Q: What does r2SCAN give for Ni4PdPt3 (P4/mmm)?
A: The conventional cell volume is 104.9 Å³ and the number of formula units Z is 1.

Q: What does GFN1-xTB (tight binding) give for GaAl4NAs4 (Imm2)?
A: The unit cell volume (20 atoms) is 393.0 Å³.